Simulation summary

With r²SCAN, we obtain for Nd2Tb4O8(O2) (space group C2/m) a unit cell volume (32 atoms) of 450.9 Å³ and a volume per atom of 14.09 Å³.
Calculations on Y2AlN3 (space group C2/c) with r²SCAN yield a unit cell volume of 633.1 Å³ and a number of atoms in the cell of 48.
With rVV10, we obtain for InB5N4P2 (space group P-6m2) a unit cell volume of 172.5 Å³ and a number of formula units Z of 1.
Calculations on wurtzite ZnO (space group P63mc) with r2SCAN+D4 yield a unit cell volume of 46.80 Å³ and a number of formula units Z of 2.